First-principles data

Al₂MoO₅ [P2₁/c, monoclinic] by PET-MAD, harmonic, on a structure that the potential relaxed and DFT didn't -> MLIP ratio of the top to the bottom of the first phonon gap (1 if gapless) 1, vibrational zero-point energy calculated with a machine learning force field 81.5 meV/atom, vibrational entropy at 298 K from a machine-learning potential 104.8 J/(mol K)
LaSc₂Ge₃ [P1̄, triclinic] by PET-MAD, harmonic, on a structure that the potential relaxed and DFT didn't -> MLIP ratio of the top to the bottom of the first phonon gap (1 if gapless) 1.03, vibrational zero-point energy calculated with a machine learning force field 27.3 meV/atom, vibrational entropy at 298 K from a machine-learning potential 217.8 J/(mol K)
ordered Na₀.₂₅Li₁.₇₅BeF₄ [Pm, monoclinic], element: Li by a learned potential, harmonic, on a structure that the potential relaxed and DFT didn't -> MLIP ratio of the top to the bottom of the first phonon gap (1 if gapless) 1.04, vibrational zero-point energy calculated with a machine learning force field 69.8 meV/atom, vibrational entropy at 298 K from a machine-learning potential 133.7 J/(mol K), Li-projected average phonon frequency ⟨ω⟩ (ML potential) 336 cm-1
Y₅Ir₄Si₁₀ [P4/mbm, tetragonal] by a learned potential, harmonic, on a structure that the potential relaxed and DFT didn't -> MLIP ratio of the top to the bottom of the first phonon gap (1 if gapless) 1.06, vibrational zero-point energy calculated with a machine learning force field 40.6 meV/atom, vibrational entropy at 298 K from a machine-learning potential 547 J/(mol K)
Be₃Sb₂P₄ [C2/m, monoclinic] by PET-MAD, harmonic, on a structure that the potential relaxed and DFT didn't -> MLIP ratio of the top to the bottom of the first phonon gap (1 if gapless) 1, vibrational zero-point energy calculated with a machine learning force field 58.3 meV/atom, vibrational entropy at 298 K from a machine-learning potential 207.0 J/(mol K)
La₃MoAs₅ [P2₁/c, monoclinic] by PET-MAD, harmonic, on a structure that the potential relaxed and DFT didn't -> MLIP ratio of the top to the bottom of the first phonon gap (1 if gapless) 1.09, vibrational zero-point energy calculated with a machine learning force field 26.1 meV/atom, vibrational entropy at 298 K from a machine-learning potential 335.7 J/(mol K)
Sc3Re2GeSi3 [Pnma], element: Ge by a learned potential, harmonic, on a structure that the potential relaxed and DFT didn't -> MLIP ratio of the top to the bottom of the first phonon gap (1 if gapless) 1, vibrational zero-point energy calculated with a machine learning force field 44.4 meV/atom, vibrational entropy at 298 K from a machine-learning potential 234.0 J/(mol K), Ge-projected average phonon frequency ⟨ω⟩ (ML potential) 208 cm-1, rms displacement of Ge along one axis at 298 K from a machine-learned potential 0.067 Å
BaLaMnF₇ [P2₁/c, monoclinic] by PET-OMat, harmonic, on a structure that the potential relaxed and DFT didn't -> MLIP ratio of the top to the bottom of the first phonon gap (1 if gapless) 1, vibrational zero-point energy calculated with a machine learning force field 38.5 meV/atom, vibrational entropy at 298 K from a machine-learning potential 299 J/(mol K)
BaSrInO₃Cl [P4/nmm, tetragonal] by a learned potential, harmonic, on a structure that the potential relaxed and DFT didn't -> MLIP ratio of the top to the bottom of the first phonon gap (1 if gapless) 1.02, vibrational zero-point energy calculated with a machine learning force field 43.7 meV/atom, vibrational entropy at 298 K from a machine-learning potential 203.0 J/(mol K)
CaGa₅Si₃ [P2₁/m, monoclinic] by PET-MAD, harmonic, on a structure that the potential relaxed and DFT didn't -> MLIP ratio of the top to the bottom of the first phonon gap (1 if gapless) 1, vibrational zero-point energy calculated with a machine learning force field 37.2 meV/atom, vibrational entropy at 298 K from a machine-learning potential 296.1 J/(mol K)
Hf₂Al₃ [Fdd2, orthorhombic] by a learned potential, harmonic, on a structure that the potential relaxed and DFT didn't -> MLIP ratio of the top to the bottom of the first phonon gap (1 if gapless) 1.4, vibrational zero-point energy calculated with a machine learning force field 39.4 meV/atom, vibrational entropy at 298 K from a machine-learning potential 146.0 J/(mol K)
La₂PdS₅ [Pc, monoclinic] by PET-MAD, harmonic, on a structure that the potential relaxed and DFT didn't -> MLIP ratio of the top to the bottom of the first phonon gap (1 if gapless) 1.02, vibrational zero-point energy calculated with a machine learning force field 35.7 meV/atom, vibrational entropy at 298 K from a machine-learning potential 253.6 J/(mol K)
Hf₄BN₃ [Pm3̄m, cubic] by a learned potential, harmonic, on a structure that the potential relaxed and DFT didn't -> MLIP ratio of the top to the bottom of the first phonon gap (1 if gapless) 1.97, vibrational zero-point energy calculated with a machine learning force field 63.5 meV/atom, vibrational entropy at 298 K from a machine-learning potential 169.6 J/(mol K)
AuGeSe3 [Pm] by PET-MAD, harmonic, on a structure that the potential relaxed and DFT didn't -> MLIP ratio of the top to the bottom of the first phonon gap (1 if gapless) 1.09, vibrational zero-point energy calculated with a machine learning force field 27.0 meV/atom, vibrational entropy at 298 K from a machine-learning potential 201.5 J/(mol K)
TiBe [Pm3̄m, cubic] by a learned potential, harmonic, on a structure that the potential relaxed and DFT didn't -> MLIP ratio of the top to the bottom of the first phonon gap (1 if gapless) 1.39, vibrational zero-point energy calculated with a machine learning force field 63.3 meV/atom, vibrational entropy at 298 K from a machine-learning potential 37.6 J/(mol K)
InWN3 [C2/m] by PET-MAD, harmonic, on a structure that the potential relaxed and DFT didn't -> MLIP ratio of the top to the bottom of the first phonon gap (1 if gapless) 1.13, vibrational zero-point energy calculated with a machine learning force field 69.8 meV/atom, vibrational entropy at 298 K from a machine-learning potential 105.0 J/(mol K)
BaIr2B2 [I4/mmm] by a learned potential, harmonic, on a structure that the potential relaxed and DFT didn't -> MLIP ratio of the top to the bottom of the first phonon gap (1 if gapless) 1.77, vibrational zero-point energy calculated with a machine learning force field 53.2 meV/atom, vibrational entropy at 298 K from a machine-learning potential 136.5 J/(mol K)
Ta2IrB2 [P4/mbm] by a learned potential, harmonic, on a structure that the potential relaxed and DFT didn't -> MLIP ratio of the top to the bottom of the first phonon gap (1 if gapless) 2.32, vibrational zero-point energy calculated with a machine learning force field 57.5 meV/atom, vibrational entropy at 298 K from a machine-learning potential 118.5 J/(mol K)
NiCu₂GeP₄ [P1, triclinic] by PET-MAD, harmonic, on a structure that the potential relaxed and DFT didn't -> MLIP ratio of the top to the bottom of the first phonon gap (1 if gapless) 1.06, vibrational zero-point energy calculated with a machine learning force field 43.4 meV/atom, vibrational entropy at 298 K from a machine-learning potential 217.6 J/(mol K)
Sn₃Se₅ [C2/m, monoclinic] by PET-MAD, harmonic, on a structure that the potential relaxed and DFT didn't -> MLIP ratio of the top to the bottom of the first phonon gap (1 if gapless) 1, vibrational zero-point energy calculated with a machine learning force field 23.7 meV/atom, vibrational entropy at 298 K from a machine-learning potential 327.2 J/(mol K)
MoSi₂O₇ [P2₁, monoclinic] by PET-MAD, harmonic, on a structure that the potential relaxed and DFT didn't -> MLIP ratio of the top to the bottom of the first phonon gap (1 if gapless) 1, vibrational zero-point energy calculated with a machine learning force field 88.8 meV/atom, vibrational entropy at 298 K from a machine-learning potential 166 J/(mol K)
Ba₂MnF₇ [C2/c, monoclinic] by PET-OMat, harmonic, on a structure that the potential relaxed and DFT didn't -> MLIP ratio of the top to the bottom of the first phonon gap (1 if gapless) 1.17, vibrational zero-point energy calculated with a machine learning force field 40.2 meV/atom, vibrational entropy at 298 K from a machine-learning potential 312 J/(mol K)
GdIn₃Ga₈F₃₆ [P321, trigonal], element: Gd by a learned potential, harmonic, on a structure that the potential relaxed and DFT didn't -> MLIP ratio of the top to the bottom of the first phonon gap (1 if gapless) 1.02, vibrational zero-point energy calculated with a machine learning force field 56.6 meV/atom, vibrational entropy at 298 K from a machine-learning potential 1085 J/(mol K), Gd-projected average phonon frequency ⟨ω⟩ (ML potential) 149 cm-1, rms displacement of Gd along one axis at 298 K from a machine-learned potential 0.087 Å
SrCaSc₂O₅ [Cmcm, orthorhombic] by PET-MAD, harmonic, on a structure that the potential relaxed and DFT didn't -> MLIP ratio of the top to the bottom of the first phonon gap (1 if gapless) 1, vibrational zero-point energy calculated with a machine learning force field 59.8 meV/atom, vibrational entropy at 298 K from a machine-learning potential 174.6 J/(mol K)